Calculated properties

formula	symmetry	theory	spin polarisation at Fermi level [%]
Mn2TiS4	Cm	r²SCAN	96